{"compound": "Sr₃Mn₂NiO₉", "space_group": "P3̄m1", "method": "PET-OMat-S (machine-learned potential)", "remark": "doubtful: the cell and its end members may not have kept one structure", "energy of mixing from SrNiO3 and SrMnO3 in the Pm-3m structure [meV/atom]": -25.62}